Co3Sc2Si [P63/mmc, hexagonal]
functional: optB88-vdW
near-Fermi-level density of states (DOS, window half-width ≈ 0.4 eV): 0.977 states/eV per atom

I4/mmm Gd2BiO2(101) on Ama2 Sr2SnS4(010)
functional: r²SCAN+rVV10
remark: this method failed a lab check: work of separation
interface separation energy: 0.93 J/m2

Y4SnPS2 [P2/m], 119Sn Mössbauer spectrum
functional: r²SCAN
tin isomer shift referenced to SnO2 or CaSnO3: 1.94 mm/s
ΔE_Q(Sn): -0.26 mm/s
principal component of the electric field gradient at the tin site: 3.13 ×10²¹ V/m²
electric field gradient asymmetry η at the tin nucleus: 0.14

Ga3Ag3Mg2 [Pmmm, orthorhombic]
functional: r²SCAN
ΔE_f: -0.09 eV/atom

Hf3TeCl7 [Cm]
functional: r²SCAN+rVV10
principal component of the electric field gradient at the tellurium site: -7.74 ×10²¹ V/m²
electric field gradient asymmetry η at the tellurium nucleus: 0.70

In6Ni4Sr [I-42m, tetragonal]
functional: r²SCAN
Drude plasma energy ħΩ_p: 1.87 eV
RMS Fermi velocity: 2.31 ×10⁵ m/s
ρ_0λ product: 34.7 ×10⁻¹⁶ Ω m²
ω_p,min: 1.78 eV
max. plasma freq.: 1.92 eV
product of resistivity and electron mean free path along the most favourable axis: 33.6 ×10⁻¹⁶ Ω m²

NbTaCa4As6 [C2, monoclinic]
functional: optB88-vdW
average volume per atom: 28.5 Å³/atom

UAg2KCl8 [P-1, triclinic]
functional: r²SCAN+U
magnitude of the spin contribution to the uranium magnetic moment in the presence of SOC: 1.05 μB
total spin magnetic moment with spin-orbit coupling: 0.94 μB per formula unit

Ni6HfSi4 [P-6m2, hexagonal]
functional: HSE06
calculated bandgap energy: 0.00 eV

NiIrMo2 [Pmmm, orthorhombic]
functional: r²SCAN
ΔE_f: -0.13 eV/atom

RbTmS2(0001) [R-3m] grown on MgI2(0001) [P-3m1]
functional: r²SCAN+rVV10
interface separation energy: 0.150 J/m2
shortest nearest-neighbor distance across the interface: 3.88 Å
interface dipole: -0.474 eV

In4MgY3Te8 [R-3m, rhombohedral]
functional: r²SCAN+rVV10
reflectivity at 450 nm: 42 %
reflectivity at 550 nm: 38 %
reflectivity at 633 nm: 34 %
reflectivity at 650 nm: 34 %

GeSiTe3 [P-31m, trigonal], at a temperature of 300 K
functional: r²SCAN+rVV10
median mean free path of heat carriers: 30 nm
median velocity of the phonons responsible for heat conduction: 1.7 km s⁻¹
median lifetime of the phonons responsible for heat conduction: 15 ps

Ti2Mn4Al3 [I4/mmm]
functional: r²SCAN
mass per unit volume: 4.97 g cm⁻³
formation energy with respect to competing phases: 79 meV per atom
atomisation energy per atom: 3.93 eV/atom
DOS(E_F): 0.51 per eV per atom

wurtz-stannite Cu2MgSiS4, -1.2% isotropic strain within the (010) plane
functional: GGA-PBEsol
remark: without LO-TO splitting
top zone-centre optical mode: 518 cm⁻¹

PdFr2Cl6 [Fm-3m, cubic]
functional: r²SCAN+rVV10
shortest Pd–Cl distance: 2.34 Å
shortest Fr–Cl distance: 3.65 Å

GaAuS2 [Cc, monoclinic], vacancy on the S sublattice (V_S), Wyckoff site 4a, x = 0.26, y = 0.17, z = 0.77
functional: r²SCAN with HSE06 band edges
remark: further charges may be stable
ZPL (h⁺ capture at q = -1): 1.48 eV
reorganisation energy λ for hole capture by a centre of charge -1: 0.37 eV
average phonon energy for hole capture in charge state -1: 26 meV
lower limit on the Huang–Rhys factor for hole capture by a center of charge -1: 14.5
classical barrier ΔE_b for non-radiative hole capture in the -1 charge state: 0.83 eV
vertical emission energy for radiative hole capture by the -1 state: 1.11 eV

amorphous Ta0.77Ti0.16Nb0.07O2.42
functional: r²SCAN+rVV10
remark: a learned potential made the glass
harmonic phonon specific heat at 100 K: 0.138 J/(g K)
harmonic phonon specific heat at 150 K: 0.206 J/(g K)
harmonic phonon specific heat at 200 K: 0.258 J/(g K)
harmonic phonon specific heat at 250 K: 0.297 J/(g K)
harmonic phonon specific heat at 300 K: 0.327 J/(g K)
harmonic phonon specific heat at 400 K: 0.367 J/(g K)

P [R-3m, rhombohedral]
functional: SCAN+rVV10
conduction-band effective mass: 0.45 mₑ
experiment: P (black phosphorus, Cmce): electron mass 0.38 m_e (single crystal, cyclotron mass, field perpendicular to ab plane, 10.4 meV, cyclotron resonance)

Cu3Pt2Sr [P6/mmm, hexagonal]
functional: r²SCAN
400–700 nm absorption cross section per volume of a sphere in water in the small-particle limit: 22 μm²/μm³
700–1350 nm absorption cross section per volume of a sphere in water in the small-particle limit: 6.2 μm²/μm³

SiGe7 [P-4m2, tetragonal], at 8 GPa
functional: GGA-PBEsol
lowest optical-branch frequency at the BZ center (negative for an imaginary mode): 47.38 cm⁻¹

GaCo2MnN [P4/mmm, tetragonal]
functional: r²SCAN with spin–orbit coupling
magnetization due to electron spin: 1.11 T

glaserite-type Na3FeP2O8
functional: r²SCAN+U and HSE06
frequency ω of the strongest infrared-active mode: 1013 cm⁻¹
integrated molar absorption coefficient of the strongest IR band: 1599 km/mol
sum of IR intensities: 10098 km/mol
highest polar LO phonon frequency: 1180 cm⁻¹

PtFeMg2O6 [R3, rhombohedral], at a temperature of 300 K
functional: r²SCAN+U
median mean free path of heat carriers: 62 nm
median velocity of the phonons responsible for heat conduction: 3.4 km s⁻¹
median lifetime of the phonons responsible for heat conduction: 15 ps